{"formula": "Na2LiBe3As3", "sg": "P3m1", "xc": "HSE06", "bulk modulus in HSE06 [GPa]": 48, "shear modulus in HSE06 [GPa]": 33, "Young's modulus in HSE06 [GPa]": 81}
{"formula": "Sr2ZnO2Br2", "sg": "I4/mmm", "xc": "r2SCAN+rVV10", "mean electron mass [m_e]": 0.39}
{"formula": "Sr4CaPtIn2", "sg": "Fmmm", "xc": "r2SCAN", "density [g/cm³]": 4.79, "energy above competing phases [meV/atom]": 20, "cohesive energy [eV/atom]": 3.04, "states at Fermi level [per eV per atom]": 0.42}
{"formula": "rock salt CsF", "case": "at 6 GPa", "xc": "GW (G₀W₀@PBE)", "computed band gap [eV]": 8.16, "lab value": "CsF (Fm-3m) at ambient pressure: band gap 10.0 eV"}